First-principles data

Fr2LiMn3F12 (space group #148) by r2SCAN+U → formation energy -2.96 eV/atom
Zn4V2O9 (space group P21), electrons by r2SCAN + SOC → highest power factor over relaxation time (300 K) 5.4 ×10¹⁰ W/(m K² s), highest power factor over relaxation time (600 K) 6.4 ×10¹⁰ W/(m K² s), highest power factor over relaxation time (900 K) 6.2 ×10¹⁰ W/(m K² s)